At the r2SCAN+U level, trigonal strontium manganese tin oxide (Sr$_{3}$MnSn$_{2}$O$_{9}$) [P$\bar{3}$m1, trigonal] shows a m$_{e}$* of 0.62 m_0.